Calculated properties

According to r2SCAN, Zr2N [P-31m] has a shear modulus μ of 85 GPa and an E-modulus of 220 GPa. According to r2SCAN, L21 Co2MnGe(111) (terminated by Mn over Co) has a work function of 4.09 eV. At the r2SCAN level, Y2SiO4S [Pbcm] shows a density-of-states mass of conduction electrons of 1.0 m_e, an electron effective density of states (Nc) at 300 K of 2.6e+19 cm⁻³, a spacing of the two lowest CBs of 0.10 eV, a hole eff. mass of 0.88 m_e, a hole DOS effective mass of 3.2 m_e and a Nv at 300 K of 1.4e+20 cm⁻³. According to r2SCAN+rVV10, Er(OH)2Cl [P21/m] has a bulk interlayer spacing of 6.28 Å and a distance of closest approach between atoms of different layers of 2.45 Å. According to r2SCAN, Pb3STeSe [C2/m] has a B0 of 49 GPa. At the PBEsol level, Nb3CrC2N2 [P3m1] (↑↓↑↓ spin stacking of (10-10) planes) shows a V/N of 10.1 A^3/atom. According to r2SCAN+rVV10 shifted to the HSE06 gap, C11H16N2O3 [P-1] has a RI at 589 nm (43° from the c axis) of 1.56, a refractive index at 589 nm in a direction 36° from the b axis of 1.72 and a real part of the refractive index at 589 nm with the electric field 46° off the a axis of 1.73. According to r2SCAN, NiRu2Ga3 [Cmmm] (remark: metallic, and in good metals electrons carry most of the heat) has a ratio of bulk to shear moduli (K/G) of 2.08, a longitudinal wave velocity of 5.82 km s⁻¹, a shear sound velocity of 3.15 km s⁻¹, a mean sound velocity vm of 3.51 km s⁻¹, a Debye temperature of 445 K and a minimum lattice contribution to the thermal conductivity of 1.2 W m⁻¹ K⁻¹.